First-principles data

Formula, Space group, Functional, Remark, Result
amorphous Lu2O3, -, r2SCAN+rVV10, a learned potential made the glass, vibrational entropy at 300 K 2.91 k_B per atom; zero-point energy 56.4 meV/atom
Ca4RuSn, C2/c, DFT-r2SCAN, -, energy above hull 90 meV/atom; cohesive energy 3.27 eV/atom; states at Fermi level 0.50 per eV per atom; unenhanced Sommerfeld coefficient 7.14 mJ/(mol K²); density 3.59 g/cm³; formation energy with spin-orbit coupling -0.293 eV/atom
Sr4MoO6, C2/c, r2SCAN+U, -, isochoric heat capacity (50 K) 46 J/(mol K); isochoric heat capacity (100 K) 117 J/(mol K); isochoric heat capacity (200 K) 199 J/(mol K); isochoric heat capacity (298 K) 233 J/(mol K); isochoric heat capacity (600 K) 263 J/(mol K); isochoric heat capacity (1000 K) 270 J/(mol K)
Pd2AgB, R3m, DFT-r2SCAN, -, energy above hull 64 meV/atom; cohesive energy 4.46 eV/atom; states at Fermi level 0.22 per eV per atom; unenhanced Sommerfeld coefficient 2.08 mJ/(mol K²); density 9.77 g/cm³